[an optimally tuned hybrid (PBE-based)] AgAlTe2 (I-42d): tuned share of exact exchange at short range = 34.8 %, spread of the Wannier function that it's tuned on = 3.07 Å²